Within LDA, As1 In3 P2 (Imm2, orthorhombic) is found to have a unit cell volume (12 atoms) of 308.0 Å³ and a volume per atom of 25.66 Å³. CrFeP (Pnma) was studied in r2SCAN, where its unit cell volume (12 atoms) equals 137.4 Å³. Within r2SCAN, Ga2 Ni1 Rh1 Sr1 (I-4m2, tetragonal) is found to have a unit cell volume (10 atoms) of 186.5 Å³. N3 Zr4 (Cmmm, orthorhombic) was studied in r2SCAN, where its unit cell volume (14 atoms) equals 193.9 Å³ and its volume per atom equals 13.85 Å³.